Compound & Symmetry & Method & Remark & Formation energy [eV/atom] \\
\hline
C$_4$H$_4$N$_6$O$_7$ & P-1 & r2SCAN+rVV10 & - & -0.11 \\
YMo$_2$Fe$_{10}$ & Immm & DFT (r2SCAN) & - & 0.06 \\
U$_2$IrC$_2$ & I4/mmm & DFT (r2SCAN) & - & -0.46 \\
MgLaPd & P-62m & DFT-PBEsol & - & -0.62 \\
ordered Mg$_{0.5}$Zn$_{0.5}$Ga$_2$ & Pmmm & DFT (r2SCAN) & - & 0.03 \\
Ca$_2$Ag$_4$In$_5$ & Immm & DFT (r2SCAN) & - & -0.28 \\
Cu$_7$Sn & Fm-3m & DFT (r2SCAN) & - & 0.06 \\
Fe$_3$Al$_8$ & C2/c & DFT (r2SCAN) & - & -0.22 \\
RuOsB4 & P-6m2 & DFT (r2SCAN) & - & -0.26 \\
KCuFeS$_2$ & I-4m2 & DFT (r2SCAN) & - & -0.78 \\
Tl$_2$LaP$_2$S$_7$ & C2/m & r2SCAN+rVV10 & - & -0.93 \\
Li$_2$NbS$_3$ & P-1 & DFT (r2SCAN) & - & -1.36 \\
Ce$_4$NpO$_{10}$ & I4/mmm & DFT (r2SCAN) & - & -3.71 \\
BaAlP$_2$O$_8$ & P-3m1 & MS-PBEl & doubtful: it includes the strain energy of another functional's geometry & -2.53 \\
Ni$_3$CuSi$_6$ & R-3m & DFT (r2SCAN) & - & -0.31 \\
K$_2$TcCl$_6$ & Fm-3m & r2SCAN+rVV10 & - & -1.71 \\
K3Ac2BiO6 & C2/m & DFT (r2SCAN) & - & -2.33 \\
Cs$_2$NaSbBr$_6$ & Fm-3m & r2SCAN+rVV10 & - & -1.50 \\
La$_4$Cu$_3$In & Pmm2 & DFT (r2SCAN) & - & -0.24 \\
Ti$_6$SiSb$_2$ & P-62m & DFT (r2SCAN) & - & -0.64 \\
AgRuS3 & Pca21 & r2SCAN+rVV10 & - & -0.40 \\
SnSi9 & I-4 & PET-OMAD-S (machine-learned potential) & - & 0.04 \\
Ba$_3$P$_3$O$_{10}$Cl & Pca2$_1$ & rev-vdW-DF2 & - & -2.83 \\
AgN2HO6 & C2/c & r2SCAN+rVV10 & - & -0.39 \\